Zr3Pb3C4Ge2 in Pmm2; PBEsol; unit cell volume (12 atoms): 246.3 Å³; volume per atom: 20.53 Å³
tetragonal Mg4CaSi3 in P4/mmm, no. 123; r2SCAN; cell volume V: 170.6 Å³; number of atoms in the cell: 8
RbCmP4O12 in C2/c; r2SCAN; cell volume: 1002 Å³; number of atoms in the cell: 72; volume per atom: 13.91 Å³
tetragonal La5Si3 in I4/mcm, no. 140; r2SCAN+D4; volume of the conventional unit cell (32 atoms): 896.3 Å³